Calculated properties

Ge5 S28 Y12 in P1
functional: HSE
calculated energy gap including spin-orbit interaction: 1.94 eV
expt.: Y6Ge2.5S14 (alloy, hexagonal, P63): band gap 1.71 eV